Calculated properties

With r²SCAN+D3, we obtain for Cs2SO4 in Pnma (remark: the highest of several in any direction) a LO phonon frequency at Γ of 1155 cm-1.